[r2SCAN+rVV10] Ba2UCu2As4 [C2/m]: magnitude of the U spin magnetic moment with spin-orbit coupling = 1.51 μ_B